Simulation summary

[r²SCAN] intermetallic Ti₃Ni₄Ga₂ in P-3m1: Im ε_inter at ħω = 3 eV = 20, Im ε_inter at ħω = 5 eV = 9.1
[r²SCAN] Y3Mg3PdGe2 in P-62m: Im ε_inter at ħω = 0.5 eV = 21, Im ε_inter at ħω = 0.75 eV = 26, Im ε_inter at ħω = 1 eV = 30, Im ε_inter at ħω = 1.25 eV = 19, Im ε_inter at ħω = 1.5 eV = 19, Im ε_inter at ħω = 2 eV = 19
[r²SCAN] Hf9TiIn2 in P4/mmm: Im ε_inter at ħω = 3 eV = 13, Im ε_inter at ħω = 5 eV = 8.5
[r²SCAN] palladium germanide Pd₃Ge in Pnma: Im ε_inter at ħω = 0.5 eV = 66, Im ε_inter at ħω = 0.75 eV = 63, Im ε_inter at ħω = 1 eV = 52, Im ε_inter at ħω = 1.25 eV = 39, Im ε_inter at ħω = 1.5 eV = 29, Im ε_inter at ħω = 2 eV = 22